Simulation summary

Calculations on Mg2Pt9Sb [P4/mmm] with r2SCAN yield a principal EFG component V_zz at the Mg site of -0.05 ×10²¹ V/m², a Mg-site field-gradient asymmetry parameter of 0.00, a Mg quadrupolar coupling constant C_Q (absolute value) of 0.237 MHz, a highest nuclear quadrupole resonance frequency of magnesium of 0.071 MHz, a principal EFG component V_zz at the Sb site of 6.61 ×10²¹ V/m² and a Sb-site field-gradient asymmetry parameter of 0.00.
Calculations on C12H13F3N2O5 [P1] with r²SCAN+rVV10 yield a hole mass along the a-axis of 4.8 m_0.